Computed values

AuSnF3 (P-1) was studied in r²SCAN+rVV10, where its unit-cell volume equals 1199 Å³ and its number of atoms in the cell equals 80.

YLaAl2O6 (yttrium lanthanum aluminum oxide) (P-3m1, trigonal) was studied in GGA-PBE, where its conventional cell volume (Z = 1) equals 128.6 Å³ and its volume per atom equals 12.86 Å³.

Within vdW-DF2, BiTeCl (P63mc, hexagonal) is found to have a cell volume V (Z = 2) of 221.3 Å³ and a volume per atom of 36.89 Å³.

BaHfPb2O6 (F-43m) was studied in r²SCAN, where its conventional cell volume equals 592.2 Å³ and its number of atoms in the cell equals 40.